Simulation summary

trigonal Rb2EuF6 [P-3m1] by r2SCAN -> electric field gradient Vzz at Rb -3.26 ×10²¹ V/m², EFG asymmetry parameter η at the Rb site 0.01, Rb quadrupolar coupling constant CQ (absolute value) 10.5 MHz, highest pure quadrupole resonance frequency of rubidium 5.27 MHz, electric field gradient Vzz at F 8.81 ×10²¹ V/m², EFG asymmetry parameter η at the F site 0.02
olivine NaYbGeO4 by HSE06 -> calculated minimum direct band gap 5.00 eV
Cs3AuGe4 [Pmmn], electrons by HSE06+SOC -> largest ratio of power factor to scattering time at room temperature 7.3 ×10¹⁰ W/(m K² s), largest ratio of power factor to scattering time at 600 K 17 ×10¹⁰ W/(m K² s), largest ratio of power factor to scattering time at 900 K 27 ×10¹⁰ W/(m K² s)
orthorhombic KAuS [Cmcm] by r2SCAN+rVV10 and r2SCAN -> Fröhlich α (electrons) 1.86, binding energy of the electron polaron 34 meV, conduction-band polaron mass 0.65 m0, Fröhlich coupling constant α for holes 2.68, binding energy E_pol of a hole polaron 50 meV, effective mass of the hole polaron 1.7 m0
tetragonal Ca2RhPt3Si4 [P-4m2] by r2SCAN -> R(450 nm) 51 %, R(550 nm) 60 %, R(633 nm) 57 %, R(650 nm) 58 %
BiTeF [P4/nmm] by r2SCAN -> volume per atom 22.5 Å³ per atom
ZnHfTeO6 [P-31c] by r2SCAN -> shear modulus 49.0 GPa, Young's modulus 131 GPa, Poisson ratio 0.34, theoretical density 7.28 g/cc, bulk modulus −V(∂P/∂V) 128 GPa, universal anisotropy index (5G_V/GR + KV/KR − 6) 1.6
monoclinic RbLa2NbO6 [C2/m], T/K = 300 by r2SCAN -> lattice thermal conductivity κL in the a direction 3.3 W/m·K, κL,b 4.2 W/m·K, lattice thermal conductivity along the c axis 2.7 W/m·K
monoclinic YScO2Se [P2_1/m], substitutional Mg impurity at the Y site, in the growth regime where the defect forms most readily by r2SCAN with HSE06 band edges (remark: further charges may be stable) -> defect formation enthalpy with the Fermi energy at midgap 0.32 eV
WIr7 [Fm-3m] by LDA -> volume per atom 13.9 Å³ per atom
Y2TaS5 [C2/m] by r2SCAN+rVV10 -> magnetic moment 0.00 μ_B/atom
monoclinic MgF2·2H2O [C2/m] by r2SCAN+rVV10 shifted to the HSE06 gap -> threshold energy for direct absorption of 1 per micrometer 7.75 eV, calculated absorption onset relative to the band gap 0.05 eV, threshold energy for direct absorption of 10 per micrometer 9.54 eV, α_direct at λ = 589 nm 0.00 per μm, maximum theoretical PV efficiency for a 0.5-micrometer-thick absorber (direct absorption only) 0.0 %
orthorhombic Ca3Zn3In8 [Immm] by r2SCAN -> unscreened free-carrier plasma energy ħω_p 4.36 eV, lowest unscreened intraband plasma energy over electric-field directions 4.25 eV, lowest volume plasmon energy Ep 11.53 eV, −ε1/ε2 at 633 nm 0.37, absorptance averaged over the solar spectrum in the opaque limit 29 %, visible light transmission (VLT) through a 10 nm film 15 %
monoclinic ScGa3N4 [Cm], substitutional Mg impurity at the Sc site by r2SCAN with HSE06 band edges (remark: further charges may be stable) -> zero-phonon line (ZPL) for electron capture at q = 0 2.62 eV, dFC (electron capture, initial charge state 0) 0.49 eV, average phonon energy for electron capture in charge state 0 62 meV, lower bound on the Huang–Rhys factor S for electron capture in charge state 0 7.9, classical barrier height Eb for radiationless electron capture at defect charge 0 2.31 eV, emission peak energy for radiative electron capture in charge state 0 2.13 eV
monoclinic Ca2LuRuO6 [P2_1/c] by r2SCAN -> shear modulus 83 GPa, Young's modulus 212 GPa
monoclinic La2CoAg [P2_1/m], [010] axis strained uniaxially by -0.75% by PET-OMat-S (machine-learned potential) (remark: doubtful: it relaxed to a cell whose proportions differ from the given one's by over 8%) -> strain energy Es 0.093 meV atom⁻¹, axial stress under uniaxial loading (tensile positive) -0.121 GPa